First-principles data

| Crystal | Symmetry | System | Method | Remark | Result |
|---|---|---|---|---|---|
| monoclinic calcium gallate | - | O-site vacancy, atomic position 4e: 0.03, 0.53, 0.82 | r2SCAN with HSE06 band edges | further charges may be stable | emission width at 300 K (electron capture at charge +1) 0.72 eV |
| Na3BP2 | P21/c, monoclinic | Ni dopant on a Na site, atomic position 4e: 0.26, 0.71, 0.18 | r2SCAN with HSE06 band edges | - | emission width at 300 K (hole capture at charge -1) 0.36 eV |
| magnesium cyanamide | R-3m, rhombohedral | Mg-site vacancy | r2SCAN with HSE06 band edges | further charges may be stable | emission width at 300 K (electron capture at charge -1) 0.60 eV |
| β-calcium nitride | - | C dopant on a N site | r2SCAN with HSE06 band edges | - | emission width at 300 K (hole capture at charge -1) 0.39 eV |
| erbium phosphate | I41/amd, tetragonal | Mn dopant on an Er site | r2SCAN with HSE06 band edges | - | emission width at 300 K (electron capture at charge 0) 0.84 eV |
| La3CuSiSe7 | P63 | Zr on La's site | r2SCAN+rVV10 with HSE06 band edges | - | emission width at 300 K (hole capture at charge 0) 0.31 eV |
| tetragonal SrTiO3 | I4/mcm | Ti on Sr's site | r2SCAN with HSE06 band edges | further charges may be stable; By its imaginary polar vibration the perfect crystal would distort at 0 K, and these numbers are for the undistorted form | emission width at 300 K (hole capture at charge +1) 0.59 eV |
| La3ZnAlS7 | P63, hexagonal | La on the Zn site | r2SCAN with HSE06 band edges | - | emission width at 300 K (hole capture at charge 0) 0.49 eV |